With r²SCAN, we obtain for Cm4Rh3Cu (space group Pmm2) a sizes of spin moments (with spin-orbit coupling, Cm) of 6.60 μB. Calculations on monoclinic Na₃GdI₆ (space group C2, #5) with r²SCAN+rVV10 yield a sizes of spin moments (with spin-orbit coupling, Gd) of 6.98 μB and a net spin moment (with spin-orbit coupling) of 6.98 μB per formula unit. Calculations on orthorhombic Tl₂CuCl₂F₂ (space group Cmce, #64) with r²SCAN+rVV10 yield a sizes of spin moments (with spin-orbit coupling, Cu) of 0.67 μB. With r²SCAN+U+rVV10, we obtain for MnTa2F12 (space group P-1) a sizes of spin moments (with spin-orbit coupling, Mn) of 4.26 μB and a net spin moment (with spin-orbit coupling) of 5.00 μB per formula unit. Calculations on triclinic Yb₂Te₅O₁₃ (space group P1̄, #2) with r²SCAN+rVV10 yield a sizes of spin moments (with spin-orbit coupling, Yb) of 0.86 μB. Calculations on Ba3CePu2O9 (space group P-3m1) with r²SCAN yield a sizes of spin moments (with spin-orbit coupling, Pu) of 3.31 μB. Calculations on tetragonal Ra₂NbVO₆ (space group I4/mmm, #139) with r²SCAN+U yield a sizes of spin moments (with spin-orbit coupling, V) of 1.53 μB. With r²SCAN, we obtain for monoclinic Na₃PbCe₂S₆ (space group C2/m, #12) a sizes of spin moments (with spin-orbit coupling, Ce) of 0.54 μB and a net spin moment (with spin-orbit coupling) of 0.97 μB per formula unit. With r²SCAN+rVV10, we obtain for monoclinic Cs₂ScPaTe₄ (space group P2/m, #10) a sizes of spin moments (with spin-orbit coupling, Sc) of 0.20 μB and a sizes of spin moments (with spin-orbit coupling, Pa) of 1.23 μB. Calculations on Cs4IrO5 (space group I4) with r²SCAN yield a sizes of spin moments (with spin-orbit coupling, Ir) of 0.96 μB and a sizes of spin moments (with spin-orbit coupling, O) of 0.23 μB. With r²SCAN+U+rVV10, we obtain for tetragonal Fr₂VCl₅F (space group I4mm, #107) a sizes of spin moments (with spin-orbit coupling, V) of 0.76 μB. Calculations on tetragonal Ba₃Ta₄MoO₁₅ (space group P4/mbm, #127) with r²SCAN+U yield a sizes of spin moments (with spin-orbit coupling, Mo) of 1.14 μB. Calculations on Ni5Pt7 (space group P-1) with r²SCAN yield a sizes of spin moments (with spin-orbit coupling, Pt) of 0.33 μB and a net spin moment (with spin-orbit coupling) of 6.64 μB per formula unit. Calculations on monoclinic FePd₂Pt₈ (space group C2/m, #12) with r²SCAN yield a sizes of spin moments (with spin-orbit coupling, Fe) of 3.53 μB, a sizes of spin moments (with spin-orbit coupling, Pd) of 0.18 μB, a sizes of spin moments (with spin-orbit coupling, Pt) of 0.26 μB and a net spin moment (with spin-orbit coupling) of 5.76 μB per formula unit. With r²SCAN, we obtain for tetragonal Ta₄Nb₃V (space group P4/mmm, #123) a sizes of spin moments (with spin-orbit coupling, V) of 1.50 μB. With r²SCAN, we obtain for tetragonal MnNiIr₂ (space group I4/mmm, #139) a sizes of spin moments (with spin-orbit coupling, Mn) of 3.34 μB and a sizes of spin moments (with spin-orbit coupling, Ni) of 0.61 μB. With r²SCAN+U, we obtain for triclinic Zn₂FeWO₆ (space group P1, #1) a sizes of spin moments (with spin-orbit coupling, Fe) of 3.40 μB. Calculations on orthorhombic BaAuUTe₃ (space group Cmcm, #63) with r²SCAN+rVV10 yield a sizes of spin moments (with spin-orbit coupling, U) of 2.63 μB and a net spin moment (with spin-orbit coupling) of 2.89 μB per formula unit. Calculations on orthorhombic Gd(TeO₃)Br (space group Pnma, #62) with r²SCAN yield a sizes of spin moments (with spin-orbit coupling, Gd) of 6.81 μB. Calculations on ZrTa2Fe3 (space group P4/mmm) with r²SCAN yield a sizes of spin moments (with spin-orbit coupling, Zr) of 0.29 μB and a net spin moment (with spin-orbit coupling) of 1.28 μB per formula unit. Calculations on Rb2Gd2Te3S (space group P3m1) with r²SCAN+rVV10 yield a sizes of spin moments (with spin-orbit coupling, Gd) of 6.98 μB. With r²SCAN, we obtain for rhombohedral Ca₂PbOsO₆ (space group R3, #146) a sizes of spin moments (with spin-orbit coupling, Os) of 0.85 μB and a net spin moment (with spin-orbit coupling) of 1.89 μB per formula unit. With r²SCAN, we obtain for rhombohedral Ni₃Rh₃Pt (space group R3̄, #148) a sizes of spin moments (with spin-orbit coupling, Ni) of 0.95 μB, a sizes of spin moments (with spin-orbit coupling, Rh) of 0.73 μB, a sizes of spin moments (with spin-orbit coupling, Pt) of 0.35 μB and a net spin moment (with spin-orbit coupling) of 5.10 μB per formula unit. With r²SCAN, we obtain for orthorhombic LiTlPaS₃ (space group Cmcm, #63) a sizes of spin moments (with spin-orbit coupling, Pa) of 0.84 μB.